Computed values

formula	functional	remark	result
amorphous La2O3-HfO2-Al2O3 (molar ratio 29.5:48.5:22)	r2SCAN+rVV10	a learned potential made the glass	mean Born effective charge of aluminum 2.81 e; mean Born effective charge of hafnium 4.67 e; mean Born effective charge of lanthanum 4.09 e; mean Born effective charge of oxygen -2.36 e
amorphous HfO2-TiO2-ZrO2 (molar ratio 52:26:22)	r2SCAN+rVV10	a learned potential made the glass	mean Born effective charge of hafnium 5.12 e; mean Born effective charge of oxygen -2.53 e; mean Born effective charge of titanium 4.87 e; mean Born effective charge of zirconium 5.26 e
amorphous HfO2-SiO2-ZrO2-Al2O3 (molar ratio 44.4:25.4:24.3:5.8)	r2SCAN+rVV10	a learned potential made the glass	mean Born effective charge of aluminum 2.92 e; mean Born effective charge of hafnium 4.84 e; mean Born effective charge of oxygen -2.24 e; mean Born effective charge of silicon 3.58 e; mean Born effective charge of zirconium 4.91 e
amorphous SiO2-La2O3-B2O3 (molar ratio 75:13.1:11.9)	r2SCAN+rVV10	a learned potential made the glass	mean Born effective charge of boron 2.29 e; mean Born effective charge of lanthanum 3.84 e; mean Born effective charge of oxygen -1.77 e; mean Born effective charge of silicon 3.25 e
amorphous ZnO-SnO2-MgO (molar ratio 58:24:18)	r2SCAN+rVV10	a learned potential made the glass	mean Born effective charge of magnesium 2.07 e; mean Born effective charge of oxygen -2.04 e; mean Born effective charge of tin 3.86 e; mean Born effective charge of zinc 2.10 e
amorphous Zn46In32Ga22 oxide	r2SCAN+rVV10	a learned potential made the glass	mean Born effective charge of gallium 2.88 e; mean Born effective charge of indium 3.20 e; mean Born effective charge of oxygen -2.07 e; mean Born effective charge of zinc 2.12 e
amorphous Si oxynitride with 50% N	r2SCAN+rVV10	a learned potential made the glass	mean Born effective charge of nitrogen -2.18 e; mean Born effective charge of oxygen -1.85 e; mean Born effective charge of silicon 3.23 e
amorphous Hf70Ga30 oxide	r2SCAN+rVV10	a learned potential made the glass	mean Born effective charge of gallium 3.11 e; mean Born effective charge of hafnium 4.93 e; mean Born effective charge of oxygen -2.37 e
amorphous S50Ge36Te14	r2SCAN+rVV10	a learned potential made the glass	mean Born effective charge of germanium 2.38 e; mean Born effective charge of sulfur -1.56 e; mean Born effective charge of tellurium -0.54 e
amorphous Ta2O5-TiO2-La2O3 (molar ratio 37.8:42.5:19.7)	r2SCAN+rVV10	a learned potential made the glass	mean Born effective charge of lanthanum 4.47 e; mean Born effective charge of oxygen -2.51 e; mean Born effective charge of tantalum 5.98 e; mean Born effective charge of titanium 4.83 e